{"formula": "NiV₂Se₄", "sg": "No. 164", "xc": "r2SCAN+rVV10", "energy above the convex hull [meV per atom]": 69, "atomisation energy per atom [eV atom⁻¹]": 4.41, "density [g/cm³]": 5.96}
{"formula": "C20H16F2Ge", "sg": "Cc", "xc": "r2SCAN+rVV10", "energy above the convex hull [meV per atom]": 251, "atomisation energy per atom [eV atom⁻¹]": 5.11, "density [g/cm³]": 1.52}
{"formula": "Cd2Ru2O7", "sg": "Fd-3m", "xc": "r2SCAN meta-GGA", "energy above the convex hull [meV per atom]": 0.0, "atomisation energy per atom [eV atom⁻¹]": 4.36, "density [g/cm³]": 6.88}
{"formula": "Pb(N₃)Br", "sg": "No. 62", "xc": "r2SCAN meta-GGA", "energy above the convex hull [meV per atom]": 303, "atomisation energy per atom [eV atom⁻¹]": 3.73, "density [g/cm³]": 5.73, "energy of formation including the spin-orbit interaction [eV atom⁻¹]": 0.035}
{"formula": "Tl₂MgF₈", "sg": "No. 12", "xc": "r2SCAN meta-GGA", "energy above the convex hull [meV per atom]": 16, "atomisation energy per atom [eV atom⁻¹]": 3.66, "density [g/cm³]": 6.77, "energy of formation including the spin-orbit interaction [eV atom⁻¹]": -2.463}
{"formula": "wallisite (TlPbCuAs₂S₅)", "xc": "r2SCAN meta-GGA", "energy above the convex hull [meV per atom]": 14, "atomisation energy per atom [eV atom⁻¹]": 3.29, "density [g/cm³]": 5.40, "energy of formation including the spin-orbit interaction [eV atom⁻¹]": -0.324, "observed": "density 5.71 g/cm³ (wallisite)"}
{"formula": "BaCaSi", "sg": "No. 129", "xc": "r2SCAN meta-GGA", "energy above the convex hull [meV per atom]": 0.0, "atomisation energy per atom [eV atom⁻¹]": 3.47, "density [g/cm³]": 3.37}
{"formula": "KHgAsCl₆", "sg": "No. 149", "xc": "r2SCAN+rVV10", "energy above the convex hull [meV per atom]": 76, "atomisation energy per atom [eV atom⁻¹]": 2.54, "density [g/cm³]": 3.40, "energy of formation including the spin-orbit interaction [eV atom⁻¹]": -1.132}
{"formula": "Ag7Hf6F31", "sg": "R-3", "xc": "r2SCAN meta-GGA", "energy above the convex hull [meV per atom]": 0.0, "atomisation energy per atom [eV atom⁻¹]": 5.12, "density [g/cm³]": 7.38, "energy of formation including the spin-orbit interaction [eV atom⁻¹]": -3.174}
{"formula": "YAuS₂", "sg": "No. 15", "xc": "r2SCAN+rVV10", "energy above the convex hull [meV per atom]": 65, "atomisation energy per atom [eV atom⁻¹]": 5.05, "density [g/cm³]": 5.95, "energy of formation including the spin-orbit interaction [eV atom⁻¹]": -1.461}
{"formula": "Fr₂RbHg₂F₇", "sg": "No. 139", "xc": "r2SCAN meta-GGA", "energy above the convex hull [meV per atom]": 7, "density [g/cm³]": 6.99, "energy of formation including the spin-orbit interaction [eV atom⁻¹]": -2.274}
{"formula": "SrFe(AsO₄)₂", "sg": "No. 12", "xc": "r2SCAN+U", "energy above the convex hull [meV per atom]": 92, "density [g/cm³]": 4.38}